Computed values

## Fe$_2$Sc$_4$SiGe$_3$ [#8]
HISS results
remark: another spin order may be lower
magnetic moment: 4.84 μB/formula unit